Simulation summary

Task: estimate the DFT-PBEsol result for Ag6Al in C2/m.
Answer: volume of the unit cell 229.8 Å³, number of atoms in the cell 14 and volume per atom 16.41 Å³